Bi2SeCl in R-3m
functional: a constant relaxation time in r²SCAN with spin-orbit coupling
Seebeck coefficient without doping at 300 K: 33 μV/K
Seebeck coefficient with 10²⁰ electrons per cm³ at 300 K from the bands alone: -70 μV/K
Seebeck coefficient with 10²⁰ holes per cm³ at 300 K from the bands alone: 101 μV/K